At the r2SCAN level, MgMnPtO6 in P-31c shows an energy above hull of 210 meV/atom, a cohesive energy of 4.44 eV/atom, a states at Fermi level of 0.40 per eV per atom, an unenhanced Sommerfeld coefficient of 8.55 mJ/(mol K²), a density of 7.00 g/cm³ and a formation energy with spin-orbit coupling of -1.379 eV/atom.

At the r2SCAN level, Rh3PdPt4 in I4/mmm shows an energy above hull of 15 meV/atom, a cohesive energy of 5.41 eV/atom, a states at Fermi level of 1.44 per eV per atom, an unenhanced Sommerfeld coefficient of 27.20 mJ/(mol K²), a density of 16.85 g/cm³ and a formation energy with spin-orbit coupling of -0.026 eV/atom.

According to r2SCAN, TaNiPd2 in Pmmn has an energy above hull of 44 meV/atom, a cohesive energy of 5.59 eV/atom, a states at Fermi level of 0.52 per eV per atom, an unenhanced Sommerfeld coefficient of 4.84 mJ/(mol K²), a density of 13.21 g/cm³ and a formation energy with spin-orbit coupling of -0.393 eV/atom.

According to r2SCAN, Y2MnNiAl4 in Amm2 has an energy above hull of 69 meV/atom, a cohesive energy of 4.31 eV/atom, a states at Fermi level of 0.34 per eV per atom, an unenhanced Sommerfeld coefficient of 6.48 mJ/(mol K²) and a density of 4.49 g/cm³.